Calculated properties

With r²SCAN+rVV10, we obtain for HfS₄Sr (P4₂/mmc) a ρ of 5.13 g/cm3, an E_hull (compound itself excluded from the hull) of 185 meV atom⁻¹ and a cohesive energy of the solid of 5.07 eV/atom.
Calculations on Cd₅Hg₂Se₆Te₃Zn₂ (P1) with r²SCAN+rVV10 yield a ρ of 6.21 g/cm3, an E_hull (compound itself excluded from the hull) of 37 meV atom⁻¹ and a cohesive energy of the solid of 2.52 eV/atom.
With GGA-PBEsol, we obtain for LaOSn (P4/nmm) a ρ of 6.69 g/cm3, an E_hull (compound itself excluded from the hull) of -28 meV atom⁻¹ and a total DOS at the Fermi energy of 0.22 per eV per atom.
Calculations on Cs10AgBiCu4Nb4Te20 (C2) with r²SCAN yield a ρ of 4.87 g/cm3, an E_hull (compound itself excluded from the hull) of 37 meV atom⁻¹ and a cohesive energy of the solid of 3.25 eV/atom.
Calculations on V8Ta (I4/mmm) with r²SCAN yield a ρ of 7.821 g/cm3, a mean distance to the closest neighbouring atom of 2.534 Å, a lattice parameter a of 9.093 Å, a c-axis length of 3.022 Å and a Ta-site bond length averaged over the 8 nearest neighbours of 2.707 Å.
With r²SCAN, we obtain for AsCd₂Sb₃Si₂ (C2) a ρ of 5.227 g/cm3, a mean distance to the closest neighbouring atom of 2.535 Å, a lattice parameter a of 13.21 Å, a b lattice parameter of 6.273 Å, a c-axis length of 6.212 Å and a β (conventional cell) of 117.1 °.
With r²SCAN, we obtain for CaSb₂Te₄ (R3̄m) a ρ of 5.53 g/cm3, an E_hull (compound itself excluded from the hull) of 36 meV atom⁻¹ and a cohesive energy of the solid of 2.93 eV/atom.
Calculations on Au₂BaSi₂Sr (P6̄m2) (4/4 superlattice) with r²SCAN yield a ρ of 7.247 g/cm3, a mean distance to the closest neighbouring atom of 2.811 Å, a lattice parameter a of 4.309 Å, a c-axis length of 38.48 Å, an avg. distance from Sr to its 12 NNs of 3.383 Å and an avg. distance from Ba to its 12 NNs of 3.540 Å.
With MS2, we obtain for YMgCu4 (F-43m) a ρ of 6.70 g/cm3 and a total DOS at the Fermi energy of 0.42 per eV per atom.
With r²SCAN+rVV10, we obtain for Au₄Cr (I4/m) a ρ of 16.64 g/cm3, an E_hull (compound itself excluded from the hull) of -4 meV atom⁻¹, a cohesive energy of the solid of 3.87 eV/atom and a total DOS at the Fermi energy of 0.25 per eV per atom.
With r²SCAN+rVV10, we obtain for Mn₂S₆Zr (P3̄m1) a ρ of 3.686 g/cm3, a mean distance to the closest neighbouring atom of 2.424 Å, a lattice parameter a of 3.489 Å, a c-axis length of 16.81 Å and a Zr-site bond length averaged over the 6 nearest neighbours of 2.528 Å.
Calculations on MoN₅NbZr (P2₁) with r²SCAN yield a ρ of 5.46 g/cm3, an E_hull (compound itself excluded from the hull) of 59 meV atom⁻¹ and a cohesive energy of the solid of 6.20 eV/atom.
With r²SCAN+rVV10, we obtain for cubic perovskite potassium tantalate a ρ of 7.05 g/cm3, an E_hull (compound itself excluded from the hull) of -95 meV atom⁻¹ and a cohesive energy of the solid of 6.55 eV/atom. Experiment gives it a density of 7.012 g/cm³ (cubic perovskite).
With r²SCAN, we obtain for In3(BF4)2 (R-3m) (remark: elastically unstable) a ρ of 3.83 g/cm3.
With r²SCAN, we obtain for TaB6 (P-3m1) a ρ of 7.29 g/cm3, an E_hull (compound itself excluded from the hull) of 208 meV atom⁻¹, a cohesive energy of the solid of 6.58 eV/atom and a total DOS at the Fermi energy of 0.16 per eV per atom.
Calculations on Mg2Hg2SeTe3 (P3m1) with GGA-PBEsol yield a ρ of 5.814 g/cm3, a mean distance to the closest neighbouring atom of 2.741 Å, a lattice parameter a of 4.515 Å, a c-axis length of 14.75 Å and a Mg-site bond length averaged over the 4 nearest neighbours of 2.776 Å.
With r²SCAN+rVV10, we obtain for amorphous arsenic-antimony-selenium (19 at.% As, 31 at.% Sb and 50 at.% Se) (remark: a learned potential made the glass) a mass density of 5.06 g/cm3.
With r²SCAN, we obtain for NbZr₂ (P3̄m1) a ρ of 7.21 g/cm3, an E_hull (compound itself excluded from the hull) of 120 meV atom⁻¹, a cohesive energy of the solid of 5.82 eV/atom and a total DOS at the Fermi energy of 1.62 per eV per atom.
Calculations on Mn3B4 (Immm) with r²SCAN yield a ρ of 6.07 g/cm3, an E_hull (compound itself excluded from the hull) of 20 meV atom⁻¹, a cohesive energy of the solid of 5.31 eV/atom and a total DOS at the Fermi energy of 0.26 per eV per atom. Experimentally, it has a density of 6.12 g/cm³.
Calculations on BiGaGe₇O₁₈ (P1̄) with r²SCAN yield a ρ of 6.73 g/cm3, an E_hull (compound itself excluded from the hull) of 43 meV atom⁻¹ and a cohesive energy of the solid of 4.78 eV/atom.
With r²SCAN, we obtain for C₂GaSc₆Zn (Fm3̄m) a ρ of 3.96 g/cm3, an E_hull (compound itself excluded from the hull) of 15 meV atom⁻¹, a cohesive energy of the solid of 5.01 eV/atom and a total DOS at the Fermi energy of 0.91 per eV per atom.
Calculations on Cu5RuO4 (P-1) with r²SCAN yield a ρ of 7.14 g/cm3, an E_hull (compound itself excluded from the hull) of 69 meV atom⁻¹, a cohesive energy of the solid of 4.31 eV/atom and a total DOS at the Fermi energy of 0.21 per eV per atom.
With HSE, we obtain for MgO₈S₂Sr (P3̄m1) a ρ of 3.167 g/cm3, a mean distance to the closest neighbouring atom of 1.618 Å, a lattice parameter a of 5.120 Å, a c-axis length of 7.023 Å and a Mg-site bond length averaged over the 6 nearest neighbours of 2.054 Å.
With r²SCAN+rVV10, we obtain for double perovskite Ba₂CaIrO₆ a ρ of 6.91 g/cm3 and a cohesive energy of the solid of 5.59 eV/atom.
With r²SCAN, we obtain for P₄Sc₂Sr₃ (C2/c) a ρ of 3.17 g/cm3 and a cohesive energy of the solid of 4.41 eV/atom.
Calculations on Sr2Cu2ZrS5 (C2/m) with r²SCAN yield a ρ of 4.45 g/cm3, an E_hull (compound itself excluded from the hull) of -40 meV atom⁻¹ and a cohesive energy of the solid of 4.82 eV/atom.
With r²SCAN, we obtain for TiNiRhCu (F-43m) a ρ of 8.88 g/cm3.
With r²SCAN, we obtain for AlBiK (Pbcm) a ρ of 4.45 g/cm3, an E_hull (compound itself excluded from the hull) of 65 meV atom⁻¹, a cohesive energy of the solid of 2.54 eV/atom and a total DOS at the Fermi energy of 0.07 per eV per atom.
Calculations on AlGa₃N₄ (Pm) with r²SCAN+rVV10 yield a ρ of 5.48 g/cm3, an E_hull (compound itself excluded from the hull) of 4 meV atom⁻¹ and a cohesive energy of the solid of 4.95 eV/atom.
Calculations on HSY (P6̄m2) with r²SCAN yield a ρ of 4.45 g/cm3, an E_hull (compound itself excluded from the hull) of -81 meV atom⁻¹ and a cohesive energy of the solid of 4.91 eV/atom.
With r²SCAN+rVV10, we obtain for a-Zn₃₀.₉Ga₁₅.₂O₅₃.₈ (remark: a learned potential made the glass) a mass density of 5.42 g/cm3.
With r²SCAN+rVV10, we obtain for Bi₃InTe₄ (R3̄m) a ρ of 7.77 g/cm3, an E_hull (compound itself excluded from the hull) of 32 meV atom⁻¹, a cohesive energy of the solid of 2.79 eV/atom and a total DOS at the Fermi energy of 0.55 per eV per atom.